Calculated properties

1. ordered Sc0.5In0.5N (P-4m2): DFT (PBEsol) directionally averaged long-wavelength refractive index 2.622